Computed values

Compound  Space group  Method  Result
CeY2In3Te6  C2/m  r2SCAN+rVV10  effective mass of holes along c* 0.15 m_e; hole mass along the a-axis 0.22 m_e; b-axis hole mass mh,b 0.22 m_e
C22H24O4S2  P-1  r2SCAN+rVV10  mh* (16° from a) 2.7 m_e; effective hole mass at 16 degrees from the direction perpendicular to the a–c plane 3.3 m_e
double perovskite Nd2NiMnO6  -  r2SCAN+U  b-axis hole mass mh,b 1.0 m_e; hole mass along the a-axis 1.0 m_e; effective mass of holes along c* 1.7 m_e
PtSnO4  C2/m  r2SCAN+rVV10  hole effective mass mh* at 25° to the [101] axis 2.1 m_e; hole effective mass along [10−1] 3.0 m_e; b-axis hole mass mh,b 5.2 m_e
Mg2(BO3)F  R-3c  r2SCAN  basal-plane hole effective mass 3.0 m_e
P2N7H12Cl  P-1  r2SCAN+rVV10  hole effective mass mh* at 16° to the [110] axis 2.1 m_e; hole effective mass mh* at 21° to the [1−10] axis 7.8 m_e; hole effective mass mh* at 5° to the [011] axis 11 m_e
Rb2TaSBr5  I4mm  r2SCAN+rVV10  basal-plane hole effective mass 2.4 m_e; hole effective mass along [001] 0.89 m_e
Ga2ZrI6  R-3  r2SCAN+rVV10  basal-plane hole effective mass 0.38 m_e; hole effective mass along [001] 1.9 m_e
C14H28N2O8  P-1  r2SCAN+rVV10  hole effective mass mh* at 23° to the [110] axis 3.1 m_e; hole effective mass at 7° from the c* axis 8.3 m_e
LaNpO2Cl2  P4mm  r2SCAN  basal-plane hole effective mass 7.2 m_e
Tl2FeCrF6  I4/mmm  r2SCAN+U  hole effective mass along [001] 2.3 m_e
CsAgNiCl6  P312  r2SCAN+U+rVV10  basal-plane hole effective mass 4.3 m_e
RbK2SeF  P4/mmm  r2SCAN+rVV10  basal-plane hole effective mass 1.1 m_e; hole effective mass along [001] 6.4 m_e
Na3IBr2  Immm  r2SCAN+rVV10  hole mass along the a-axis 0.45 m_e; b-axis hole mass mh,b 6.9 m_e
LaCoS3  Pnma  r2SCAN  b-axis hole mass mh,b 0.35 m_e; hole mass along the a-axis 0.60 m_e; hole effective mass along [001] 1.6 m_e
Y2O2Te  I4/mmm  r2SCAN  basal-plane hole effective mass 0.32 m_e; hole effective mass along [001] 6.6 m_e
Rb2LiGaF6  R-3m  r2SCAN  basal-plane hole effective mass 8.5 m_e
CsRb2Tl3F6  C2/m  r2SCAN  b-axis hole mass mh,b 2.2 m_e; hole mass 2° off the c-axis 5.5 m_e
C2H3N5O2  P21/c  r2SCAN+rVV10  hole mass 4° off the c-axis 16 m_e; b-axis hole mass mh,b 22 m_e; m* of holes at 4° from the normal to (100) 40 m_e
TlTmS2  R-3m  r2SCAN+rVV10  basal-plane hole effective mass 0.66 m_e; hole effective mass along [001] 0.19 m_e
Ba2MnCrO6  C2/m  r2SCAN+U  hole mass 4° off the c-axis 2.1 m_e; m* of holes at 4° from the normal to (100) 7.2 m_e; b-axis hole mass mh,b 17 m_e
Rb2PtBr2Cl4  I4/mmm  r2SCAN+rVV10  basal-plane hole effective mass 2.8 m_e; hole effective mass along [001] 1.1 m_e
C14H12CdO8S  P2/c  r2SCAN+rVV10  b-axis hole mass mh,b 4.7 m_e
Tl4Y3US8  R-3m  r2SCAN+rVV10  basal-plane hole effective mass 2.2 m_e; hole effective mass along [001] 6.0 m_e